Simulation summary

| compound | symmetry | case | functional | remark | result |
|---|---|---|---|---|---|
| Na5LuW4O16 | I41/a, No. 88 | - | r2SCAN meta-GGA | - | SOC-corrected cohesive energy 5.79 eV per atom |
| Ba6Pd2Au | C2/m, No. 12 | - | r2SCAN+rVV10 | - | energy of exfoliation 32.1 meV/Å^2; E_exfoliation 199 meV/atom; Fermi-level DOS of the isolated layer 0.86 per eV per atom; Φ_monolayer 2.55 eV; net moment μ_net of the free-standing layer 0.78 μB per formula unit |
| MnAuF6 | C2/c, No. 15 | - | r2SCAN+U | - | net spin moment 0.0 μB/atom |
| C12H10Cl2ZnN2O4 | P-1, No. 2 | +1.5% uniaxial strain along [100] | DD-PBE0 | - | computed E_g 5.3 eV |
| ScIn2AlN4 | I-4, No. 82 | - | mBJ | - | computed E_g 2.7 eV |
| C4H9N7 | P21/m, No. 11 | at 6 GPa | rVV10 | doubtful | hole eff. mass (directional harmonic avg.) 4.982 m0 |
| LiAuCl4 | C2/c, No. 15 | - | r2SCAN+rVV10 | - | energy above the convex hull 0.0 meV/atom; cohesive energy 2.83 eV per atom; volumetric mass density 4.20 g/cm3; spin-orbit-corrected formation energy per atom -1.061 eV per atom |
| Cr3Si/BeTe(110) | - | - | r2SCAN with HSE06 band edges | this method failed a lab check: a barrier's change between two contacts on one III–V crystal; this method failed a lab check: a barrier's change between two nitrides or other such compounds on Si or Ge | φ_Bn 2.01 eV; φ_Bp 0.396 eV |
| CsTaWO6 | Imma | - | r2SCAN meta-GGA | - | bulk modulus B_0 133 GPa |
| MnIn2AlS6 | C2/c, No. 15 | - | r2SCAN meta-GGA | - | energy above the convex hull 84 meV/atom; cohesive energy 3.79 eV per atom; volumetric mass density 3.94 g/cm3 |
| C5H7N3O2 | P-1 | - | r2SCAN+rVV10 shifted to the HSE06 gap | - | threshold energy for direct absorption of 1 per micrometer 5.31 eV; computed absorption onset relative to the band gap 0.13 eV; threshold energy for direct absorption of 10 per micrometer 5.45 eV; direct contribution to the absorption coefficient at 589 nm 0.00 per μm; limiting efficiency of a 0.5-micrometre-thick solar cell based on the direct absorption spectrum 0.0 % |
| La2Ni9In | Cmmm | - | r2SCAN meta-GGA | metallic, and in good metals electrons carry most of the heat | Pugh's ratio B/G 2.41; longitudinal wave velocity 4.96 km s⁻¹; shear sound velocity 2.56 km s⁻¹; average speed of sound 2.87 km s⁻¹; Debye temperature θ_D 347 K; minimal lattice thermal conductivity (k_min) 0.93 W/m·K |
| Ca6Si2Sb | Immm, No. 71 | - | r2SCAN meta-GGA | - | imaginary part of the dielectric constant due to interband transitions at 3 eV 12; imaginary part of the dielectric constant due to interband transitions at 5 eV 5.2 |
| NdPaSe4 | C2/m, No. 12 | - | r2SCAN+rVV10 | - | hole effective mass m_h* normal to the (001) plane 0.39 m0; hole effective mass along [010] 0.56 m0; m*_h,a 1.5 m0 |
| UIrGa5 | P4/mmm, No. 123 | +1.5% uniaxial strain along [100], other dimensions held | DFT (PBEsol) | - | lowest zone-center optical phonon frequency (negative if imaginary) 99.15 1/cm |
| PtNi4Al5 | P4/m | - | WC | - | mean density of states in a window of roughly ±0.2 eV centred on E_F 0.402 states/eV per atom |
| C22H38F6MnN8O4P | P-1, No. 2 | - | r2SCAN+rVV10 | - | effective electron mass at 21° to the [110] direction 19 m0 |
| B2 BaTe | - | at 1.5 GPa | HSE06 hybrid DFT | - | computed minimum direct band gap 1.689 eV |
| Y4Co3Ga16 | P4/mmm, No. 123 | - | r2SCAN meta-GGA | - | Drude plasma energy 2.7 eV; r.m.s. band velocity at the Fermi level 0.57 ×10⁶ m/s; sum of the spin-up and spin-down DOS at the Fermi energy 0.15 per eV per atom; Eliashberg coupling constant λ 0.16; transport e-ph coupling strength (λ_tr) 0.17; phonon energy ħω where cumulative λ_tr(ω) reaches λ_tr/2 17 meV |
| Ba4NiRe2O12 | R-3m | - | r2SCAN+U | - | first-neighbor distance r(Re–O) 1.82 Å; first-neighbor distance r(Ni–O) 2.11 Å; first-neighbor distance r(Ba–O) 2.81 Å |
| GaSb(110)/SrAs(10-10) stack | - | - | r2SCAN+rVV10 | - | ideal work of separation (W_sep) 0.985 J/m^2; closest atomic contact across the interface 2.61 Å; interface dipole (ID) 1.83 eV |
| Ca4GdO(BO3)3 | Cm | - | HSEsol | - | bulk modulus B_0 111 GPa |
| Ru2O5 | C2/c, No. 15 | substitutional F on the O site (site 2 of 3), 1 in 20 | SevenNet-0 (machine-learned potential) | - | energy of substitution -1.3 eV |
| BeSiAsP | I212121, No. 24 | - | r2SCAN meta-GGA | without LO-TO splitting | maximum zone-center phonon frequency (no LO-TO splitting) 572 1/cm |